r2SCAN meta-GGA predicts that the (111) surface of HfN2 (I4/mcm) has an E_vac − EF of 4.53 eV.